defect chalcopyrite zinc indium selenide was studied in PBEsol, where its unit cell volume equals 368.8 Å³ and its number of atoms in the cell equals 14. GaInTe₂ in P4/mmm was studied in PBEsol, where its unit cell volume equals 108.1 Å³ and its number of formula units Z equals 1. Within r²SCAN+rVV10, NpCoTe in F4̄3m is found to have a unit cell volume (12 atoms) of 250.3 Å³. Within PBEsol, cubic disilver oxide in Pn3̄m is found to have a unit cell volume (Z = 2) of 104.1 Å³.